Computed values

Within PBE, rock-salt TiC is found to have a volume of the unit cell of 81.60 Å³, a number of atoms in the cell of 8 and a volume per atom of 10.20 Å³.
AlBN$_{2}$ in No. 6 was studied in rev-vdW-DF2, where its volume of the unit cell equals 38.31 Å³ and its number of atoms in the cell equals 4.